| formula | space group | case | method | remark | result | observed |
|---|---|---|---|---|---|---|
| NaFe2HP2O8 | P-1 | - | r2SCAN+U | - | elastic constant (C11) 84.6 GPa; elastic constant (C12) 31.9 GPa; elastic constant (C13) 25.4 GPa; elastic constant (C22) 62.7 GPa; elastic constant (C23) 28.5 GPa; elastic constant (C33) 52.7 GPa | - |
| SnCr3N | P-4m2 | - | DFT (r2SCAN) | - | resistivity times mean free path along worst axis 43.4 ×10⁻¹⁶ Ω m² | - |
| LiGeF5 | C2/c | - | DFT (r2SCAN) | - | hole mass (at 7° from [101]) 8.1 m_e; hole mass (along b) 11 m_e; hole mass (at 11° from [10−1]) 43 m_e | - |
| PaP2 (100) | P4/nmm | outermost layer half a plane of PaP2, subsurface PaP2 | DFT (r2SCAN) | - | tensile surface stress averaged over directions 0.8 N/m | - |
| Ga2InSr8 | Imm2 | - | DFT (r2SCAN) | - | field gradient Vzz (In) -7.54 ×10²¹ V/m²; field gradient's asymmetry (In) 0.35; quadrupole coupling size (In) 141 MHz; highest NQR line (In) 23.2 MHz; field gradient Vzz (Ga) 3.51 ×10²¹ V/m²; field gradient's asymmetry (Ga) 0.51 | - |
| AlCuGeS4 | I-4 | - | DFT (r2SCAN) | - | static dielectric constant 8.3 | - |
| In3ScY2Te6 | C2/m | - | r2SCAN + spin-orbit coupling | The undoped crystal's own electrons and holes change the coefficient by 10 μV/K or more up to 10¹⁹ per cm³ at 300 K, up to 10¹⁹ at 600 K and up to 10²⁰ at 900 K, and the second set's often at heavier doping and lower temperature too. Those values, of which some even have their sign reversed, hang on the overlap, and on giving electrons and holes the same relaxation time. r2SCAN can close a real gap. HSE06 gives these bands no gap | undoped Seebeck coefficient (300 K) -32 μV/K; undoped Seebeck coefficient (600 K) -13 μV/K; undoped Seebeck coefficient (900 K) 2 μV/K | - |
| CsCl-type MgSc | - | - | DFT (r2SCAN) | - | bulk modulus 52 GPa | - |
| In2ZnSe4 | P3m1 | two-dimensional crystal, 1-layer | rVV10 | - | cleavage energy 0.50 J/m2 | - |
| NiCuSrP2 | F222 | I-4m2-ordered | PBEsol+DMFT | - | largest lasting moment of a d shell in the paramagnet 0.067 μB; largest instantaneous moment of a d shell 0.954 μB; mass enhancement of the quasiparticles 1.199 | - |
| Nb3O5 | Cc | - | hybrid DFT (HSE06) | - | calculated least direct gap 0.81 eV | - |
| Ba3SrGa3 | P63/mmc | - | DFT (r2SCAN) | - | states at the Fermi level 0.55 per eV per atom | - |
| LiSO3F | C2/m | conduction electrons | HSE06 + spin-orbit coupling | - | highest power factor over relaxation time (300 K) 3.3 ×10¹⁰ W/(m K² s); highest power factor over relaxation time (600 K) 9.1 ×10¹⁰ W/(m K² s); highest power factor over relaxation time (900 K) 16 ×10¹⁰ W/(m K² s) | - |
| CuNi3 | P4/mmm | - | DFT (r2SCAN) | - | log moment slope with log volume 0.85; hydrostatic bulk modulus 203 GPa | - |
| Gd2S3-type Sc2O3 | Pnma | - | DFT (r2SCAN) | - | calculated smallest direct gap 2.886 eV | Sc2O3 (Ia-3): band gap = 6.0 eV (approximate) |
| Sn3Pt12Ta | P4/mmm | - | DFT (r2SCAN) | - | plasma frequency 2.22 eV; rms Fermi velocity 3.89 ×10⁵ m/s; resistivity times mean free path 41.1 ×10⁻¹⁶ Ω m²; lowest plasma frequency 1.63 eV; highest plasma frequency 2.46 eV; resistivity times mean free path along best axis 33.3 ×10⁻¹⁶ Ω m² | - |
| CuLiCl4 | P2_1/c | - | r2SCAN+rVV10 | - | nearest neighbours (Cu–Cl) 2.18 Å; nearest neighbours (Li–Cl) 2.52 Å | - |
| BiPtNi | P-3m1 | - | r2SCAN + spin-orbit coupling | - | orbital moments (spins along c, Ni) 0.027 μB | - |
| Ge (111)/Ni5Ga3 interface | - | - | DFT (r2SCAN) | - | interface energy 0.69 J/m² | - |
| AlNiMn2 | I-4m2 | - | DFT (r2SCAN) | - | resistivity times mean free path along worst axis 27.1 ×10⁻¹⁶ Ω m²; spin polarisation of current 21 % | - |
| amorphous La40O60 | - | magnesium replacing lanthanum, mean of the individual site values | hybrid DFT (HSE06) | this method failed its lab check; a learned potential made the glass | transition level above valence band (0/-1) 0.76 eV; transition level below conduction band (0/-1) 4.00 eV | - |
| RuMnZr2 | P4/mmm | - | DFT (r2SCAN) | - | resistivity times mean free path along worst axis 15.4 ×10⁻¹⁶ Ω m² | - |
| La5BiTe4 | I4/mmm | - | r2SCAN+rVV10 | - | states at the Fermi level 0.61 per eV per atom | - |
| SrLaAl3O7 | Cmm2 | - | hybrid DFT (HSE06) | - | calculated least direct gap 6.29 eV | - |
| Ba4Hf3O10 | I4/mmm | F on O's site, site 4e at 0 0 0.21, in the growth that favours it most | r2SCAN with HSE06 band edges | - | formation energy with Fermi level in mid gap -1.01 eV | - |
| In2Ba3O6 | I4/mmm | - | r2SCAN+rVV10 | - | shear modulus 43 GPa; Young's modulus 113 GPa | - |
| ordered Ta0.5Nb0.5B2 | Pmma | 2/2 SL | DFT (r2SCAN) | - | formation energy -0.72 eV/atom | - |
| WCuRa2O6 | I4/mmm | - | DFT (r2SCAN) | - | electron density of states mass 8.3 m_e; effective density of conduction states at 300 K 6e+20 per cm³; distance to the next conduction band of its spin 1.76 eV; hole mass 2.6 m_e; hole density of states mass 12 m_e; effective density of valence states at 300 K 1.1e+21 per cm³ | - |
| VInF3 | Pm-3m | - | hybrid DFT (HSE06) | - | calculated least direct gap 2.28 eV | - |
| Pt4CeCa | F-43m | - | DFT (r2SCAN) | - | permittivity at 633 nm (ε1) -3.3; permittivity at 633 nm (ε2) 21 | - |
| MoFeLiO4Cl | P2_1/m | - | hybrid DFT (HSE06) | - | calculated band gap 2.85 eV | - |
| Cu (001)–Al-terminated Nb2AlC (0001) interface | - | - | r2SCAN+rVV10 | - | spacing 1.91 Å | - |